DFT results

Q: What does r2SCAN+rVV10 give for CuN4O10 in P21/m?
A: The V/N is 11.5 Å3/atom.

Q: What does r2SCAN+U give for the (001) surface of CaV4O9 in P4/n (ending in Ca over 4 O and 4 V)?
A: The out-of-plane displacement of outer calcium atoms (positive away from the slab centre) is -0.45 Å.

Q: What does HSE06 give for Ba6Gd2Te3O18 in R-3m (temperature: 300)?
A: The relative contribution of four-phonon processes to the scattering of heat-carrying modes at 300 K, from the Boltzmann transport equation with HSE06 is 26.1 % and the κ-weighted median phonon MFP (HSE06, BTE, 300 K) is 1.9 nm.

Q: What does LDA give for CuFSrTe in P4/nmm?
A: The calculated band gap is 1.44 eV.

Task: estimate the r2SCAN+rVV10 result for lutetium oxide iodide (LuOI) in P4/nmm (for T = 300 K).
Answer: frequency below which phonons contribute 50% of κL in 100 nm grains 74 1/cm and frequency below which phonons contribute 90% of κL in 100 nm grains 435 1/cm

Task: estimate the r2SCAN and r2SCAN+rVV10 result for As2Ca2Mg in Cmc21.
Answer: ε_inf 7.78, ionic dielectric constant 7.01, optical refractive index 2.79, birefringence 0.019, normal-incidence reflectivity from ε∞ 0.223 and αe 20.7 Å³ per formula unit

Q: What does r2SCAN give for BaCCuF2O3 in Pbcm?
A: The mean local plus induced spin moment per Cu atom is 1 μ_B.

Q: What does r2SCAN+rVV10 give for SbTe2 in P-3m1?
A: The magnetization M is 0.00 μB per atom.

Task: estimate the r2SCAN result for AgMnO8Se2 in P-1.
Answer: distance to the convex hull 94 meV/atom, E_coh 3.69 eV atom⁻¹ and D_calc 4.85 g/cm³

Q: What does r2SCAN+SOC give for vanadium(III) orthophosphate (VPO4) in Pnma?
A: The μ_orb of V (spins ∥ b) is -0.032 μ_B and the vanadium orbital moment m_orb for S ∥ a is -0.037 μ_B.

Q: What does PBEsol give for Hg2Se4TeZn3 in R3m (external pressure of 2 GPa)?
A: The V/N is 25.2 Å3/atom.

Q: What does r2SCAN+SOC give for CoGa4Ru3 in P4/mmm?
A: The orbital moment of Co for c-axis magnetisation is 0.047 μ_B.

Task: estimate the HSE06 result for vanadium(III) oxyfluoride (VOF) in P21.
Answer: magnitude of the largest V magnetic moment within atomic spheres 1.52 μ_B

Q: What does Eliashberg theory (on r2SCAN's linear response, with PBEsol's spin-orbit correction) give for Hf3Sn in I4/mmm?
A: The Sommerfeld coefficient γ (r2SCAN, SOC-corrected where applicable) is 7.06 mJ/(mol K²), the anisotropic Eliashberg Tc (r2SCAN, with any spin-orbit correction) is 0.2 K, the electron-phonon interaction constant λ is 0.38, the superconducting critical temperature Tc from the isotropic Eliashberg equations is 0.1 K, the clean-limit London penetration depth (r2SCAN, with any spin-orbit correction) is 61 nm and the ξ_clean (r²SCAN, incl. spin-orbit coupling correction, if any) is 3280 nm.

Task: estimate the r2SCAN result for the FeSi-type GeRu (110) surface (terminated by Ge over GeRu).
Answer: out-of-plane displacement of outer germanium atoms (positive away from the slab centre) -0.04 Å

Task: estimate the HSE06 result for Sc3CoAu2 in P4/mmm (on the lattice of Sc3CoPd2).
Answer: lowest zone-center optical phonon frequency (negative if imaginary) 57.62 1/cm

Task: estimate the r2SCAN result for B2O6PuYb in R-3.
Answer: V/N 12.3 Å3/atom

Task: estimate the r2SCAN result for AgS2Tm in I41md.
Answer: electric field gradient Vzz at Ag 5.24 ×10²¹ V/m² and ηQ(Ag) 0.49

Q: What does r2SCAN shifted to the HSE06 gap give for Ca3Fe3N5 in P-1?
A: The calculated optical absorption onset relative to Eg is 0.02 eV, the threshold energy for direct absorption of 10 per micrometer is 2.46 eV, the direct optical absorption coefficient α at λ = 589 nm is 0.00 per μm and the theoretical maximum power conversion efficiency of a 0.5 μm thick solar cell from direct absorption is 19.1 %.

Q: What does r2SCAN+rVV10 give for C6H12ClNO2 in P21?
A: The formation energy per atom is -0.43 eV atom⁻¹.

Q: What does r2SCAN give for Dy3GaNiS7 in P63?
A: The phonon cut-off frequency ν_max is 402 1/cm, the highest zone-centre LO frequency is 402 1/cm, the first moment of the normalized phonon density of states is 198 1/cm, the Debye temperature θD from the average phonon frequency is 380 K, the widest gap in the phonon density of states is 50 1/cm and the ZPE is 36.8 meV/atom.

Q: What does r2SCAN+rVV10 with HSE06 band edges give for cubic KMnF3(111) covered by hexagonal K3Sb(0001)?
A: The VBO (film relative to the substrate) is 2.46 eV and the CBO (film relative to the substrate) is -1.74 eV.

Q: What does r2SCAN+rVV10 with HSE06 band edges give for hexagonal Mg(10-11) on a cubic HoN(100) substrate (remark: this method failed a lab check: a barrier's change between two metals on one substrate; 4f levels left out)?
A: The n-type SBH is -0.335 eV and the p-type SBH is 1.16 eV.

Q: What does r2SCAN give for Ca2Ni3CuSn4 in P-4m2?
A: The ωp is 4.85 eV, the RMS Fermi velocity is 6.09 ×10⁵ m/s, the ρ0 × λ is 13.4 ×10⁻¹⁶ Ω m², the minimum unscreened plasma frequency is 4.04 eV, the maximum plasma energy ħω_p is 5.20 eV and the ρ × λ (best axis) is 11.0 ×10⁻¹⁶ Ω m².

Task: estimate the r2SCAN result for K2SrP4O12 in I-4 (at 300 K).
Answer: median mean free path (MFP) of heat-conducting phonons 8.8 nm, v_median of heat-carrying phonons 2.6 km s⁻¹ and median phonon lifetime (heat-carrying modes) 3.2 ps

Task: estimate the r2SCAN+rVV10 result for CaO4TlV in P21/m.
Answer: calculated band gap 3.81 eV

Q: What does r2SCAN+rVV10 give for Cs2Na2NpTe4 in C2/m?
A: The closest Na–Te contact distance is 2.97 Å, the closest Np–Te contact distance is 3.09 Å and the closest Cs–Te contact distance is 3.80 Å.

Task: estimate the r2SCAN with HSE06 band edges result for P on Si's site in Ba2ZnSi2O7 in C2/c (in the growth that favours it most).
Answer: midgap formation energy 0.09 eV

Q: What does r2SCAN give for Cu4TiTe4 in I-42m?
A: The lowest zone-center optical phonon frequency (negative if imaginary) is 63.63 1/cm, the isotropic average of the lattice thermal conductivity tensor at 300 K is 3.760 W/(m K), the phonon thermal conductivity perpendicular to the c-axis at 300 K is 4.011 W/(m K), the phonon thermal conductivity along the c-axis at 300 K is 3.259 W/(m K) and the average lattice thermal conductivity of the isotopically pure crystal at 300 K is 3.790 W/(m K).

Task: estimate the r2SCAN result for CeF8K2Sr in I-4m2.
Answer: K 3p orbital occupancy per atom 6.0, DOS-weighted average of E − E_VBM over occupied K 3p states -8.80 eV, Ce 5d orbital occupancy per atom 1.1, DOS-weighted average of E − E_VBM over occupied Ce 5d states -2.10 eV, Ce 4f orbital occupancy per atom 0.8 and DOS-weighted average of E − E_VBM over occupied Ce 4f states -1.04 eV

Task: estimate the r2SCAN+rVV10 result for 81HfO2–16.4MgO–2.6La2O3 glass (mol%) (remark: a learned potential made the glass).
Answer: mean Born effective charge of hafnium 4.90 e, mean Born effective charge of lanthanum 4.25 e, mean Born effective charge of magnesium 2.20 e and mean Born effective charge of oxygen -2.44 e

Q: What does r2SCAN+U give for Cl4CrLi2 in C2/m?
A: The C46 is 1.5 GPa.